DFT results

Within r²SCAN, Mg₂ZrTiN₄ [P2/m] is found to have a shear modulus of 150 GPa, a Young's modulus of 360 GPa, a ν of 0.20, a theoretical density of 4.75 g/cc, a bulk modulus under hydrostatic loading of 200 GPa and an elastic anisotropy index Aᵁ of 0.43.
Within r²SCAN, Ca2NiZn [P21/m] is found to have a shear modulus of 18.6 GPa, a Young's modulus of 48.1 GPa, a ν of 0.29, a theoretical density of 3.56 g/cc, a bulk modulus under hydrostatic loading of 38.6 GPa and an elastic anisotropy index Aᵁ of 0.36.
Within r²SCAN+rVV10, NiIrTe₄ [P2/m] is found to have a shear modulus of 29.6 GPa, a Young's modulus of 75.7 GPa, a ν of 0.28, a theoretical density of 8.91 g/cc, a bulk modulus under hydrostatic loading of 50.7 GPa and an elastic anisotropy index Aᵁ of 1.4.
Within r²SCAN, cubic magnesium fluorozirconate is found to have a shear modulus of 39.5 GPa, a Young's modulus of 102 GPa, a ν of 0.29, a theoretical density of 3.00 g/cc, a bulk modulus under hydrostatic loading of 81.5 GPa and an elastic anisotropy index Aᵁ of 3.1.
Within r²SCAN+U, inverse spinel nickel manganite [P4₁22] is found to have a shear modulus of 58 GPa and a Young's modulus of 158 GPa.
TiNbInC [P6̄m2] was studied in r²SCAN, where its shear modulus equals 102 GPa, its Young's modulus equals 251 GPa, its ν equals 0.23, its theoretical density equals 7.26 g/cc, its bulk modulus under hydrostatic loading equals 157 GPa and its elastic anisotropy index Aᵁ equals 0.01.
TbNi₂B₂ [C2/c] was studied in r²SCAN, where its shear modulus equals 72.6 GPa, its Young's modulus equals 191 GPa, its ν equals 0.32, its theoretical density equals 8.22 g/cc, its bulk modulus under hydrostatic loading equals 173 GPa and its elastic anisotropy index Aᵁ equals 0.85.
Mg2Mo3O8 [P63mc] was studied in r²SCAN+U, where its shear modulus equals 84 GPa and its Young's modulus equals 219 GPa.
Within r²SCAN, La₂Co₂Al₂C [C2/m] is found to have a shear modulus of 35.4 GPa, a Young's modulus of 90.4 GPa, a ν of 0.28, a theoretical density of 5.75 g/cc, a bulk modulus under hydrostatic loading of 64.0 GPa and an elastic anisotropy index Aᵁ of 1.1.
Within r²SCAN, Tl₆TeO₆ [R3̄] is found to have a shear modulus of 11.0 GPa, a Young's modulus of 29.6 GPa, a ν of 0.35, a theoretical density of 9.51 g/cc, a bulk modulus under hydrostatic loading of 33.1 GPa and an elastic anisotropy index Aᵁ of 0.95.
Within r²SCAN, Sc₉MgIn₂ [P4/mmm] is found to have a shear modulus of 39.6 GPa, a Young's modulus of 97.6 GPa, a ν of 0.23, a theoretical density of 3.87 g/cc, a bulk modulus under hydrostatic loading of 60.7 GPa and an elastic anisotropy index Aᵁ of 0.40.
Within r²SCAN, Lu₃IrO₇ [P2₁/m] is found to have a shear modulus of 89.9 GPa, a Young's modulus of 229 GPa, a ν of 0.27, a theoretical density of 10.3 g/cc, a bulk modulus under hydrostatic loading of 164 GPa and an elastic anisotropy index Aᵁ of 0.21.